HSE06+SOC run on ScGaAl2O6 (space group C2/c), conduction-band electrons finished: peak relaxation-time-normalized power factor at 600 K with S at least 100 μV K⁻¹ in absolute value = 8.2 ×10¹⁰ W/(m K² s), peak relaxation-time-normalized power factor at 900 K with S at least 100 μV K⁻¹ in absolute value = 17 ×10¹⁰ W/(m K² s)